Computed values

* rhombohedral ordered Ga0.5Al1.5O3 (space group R-3, rhombohedral), oxygen vacancy (V_O), site 18f at 0.0 0.31 0.13: DD-RSH-CAM (remark: further charges may be stable) (2+/1+) CTL above the VBM 4.89 eV, (2+/1+) CTL below the CBM 3.83 eV, (1+/0) CTL above the VBM 5.30 eV, (1+/0) CTL below the CBM 3.42 eV